Simulation summary

Q: What does MACE-MPA-0 (machine-learned potential) give for LaRu (P63/mmc)?
A: The lowest optical phonon at the zone centre (negative if imaginary) is -34.24 cm⁻¹.